Compound & Space group & Method & Result \\
\hline
K2RbSc3Te6 & Cm & PET-OMat-S (machine-learned potential) & unit cell volume (Z = 2) 811.2 Å³; volume per atom 33.80 Å³ \\
HfCo2Ge2 & I4/mmm & r2SCAN meta-GGA & unit cell volume 141.6 Å³; number of formula units Z 2 \\
TiWO5 & Pnma & r2SCAN+U & unit cell volume 470.4 Å³; number of formula units Z 4 \\
TiCrGaC & P-6m2 & r2SCAN meta-GGA & cell volume V 101.2 Å³; number of atoms in the cell 8; volume per atom 12.65 Å³ \\
V2Fe2Co2GeSi & P-4m2 & r2SCAN meta-GGA & unit cell volume 90.88 Å³; number of formula units Z 1 \\
RbK3Pd2C4 & P3m1 & r2SCAN+rVV10 & conventional cell volume 240.3 Å³; number of formula units Z 1 \\
ScNb3C4 & C2/m & r2SCAN meta-GGA & volume of the unit cell 183.0 Å³; number of atoms in the cell 16; volume per atom 11.44 Å³ \\
IrPtNi2Al4 & R-3m & HSE06 hybrid DFT & unit cell volume (hexagonal axes, 24 atoms) 311.3 Å³; volume per atom 12.97 Å³ \\
Ag2GaAlSe4 & I-4 & HSEsol & conventional cell volume (16 atoms) 385.0 Å³ \\
CdMn2GeO6 & P-3m1 & DFT (PBEsol) & unit-cell volume (10 atoms) 111.0 Å³ \\
A15 Mo3Ge & Pm-3n & DFT-LDA & unit cell volume 116.7 Å³; number of atoms in the cell 8; volume per atom 14.58 Å³ \\
GaAlP2 & P-4m2 & DFT (PBEsol) & unit cell volume (4 atoms) 81.08 Å³; volume per atom 20.27 Å³ \\
B2NSb & P-6m2 & r2SCAN+rVV10 & unit cell volume (4 atoms) 62.50 Å³ \\
rock-salt ScS & Fm-3m & DFT (PBEsol) & volume of the conventional unit cell 136.9 Å³; number of formula units Z 4 \\
CrB-type NdPt & - & r2SCAN meta-GGA & unit cell volume (8 atoms) 192.8 Å³ \\
Mo2WRh5 & Amm2 & DFT (PBEsol) & cell volume 225.0 Å³; number of atoms in the cell 16 \\